First-principles data

* Hf5N4Se4 [P2/m], temperature: 300: Boltzmann equation in PET-MAD, on a structure that the potential relaxed and DFT didn't 4ph share of the total scattering rate of heat-carrying phonons at 300 K (phonon BTE with an ML potential) 4 %, phonon mean-free-path at a normalised accumulated thermal conductivity of 0.5 at 300 K (Peierls–Boltzmann equation, ML interatomic potential) 37.3 nm